* BaCdOSe (space group P6_3mc): r2SCAN+D4 static k value 11
* zinc-blende AlSb: r2SCAN and r2SCAN+rVV10 static k value 11; vs experiment: static permittivity = 11 (zincblende)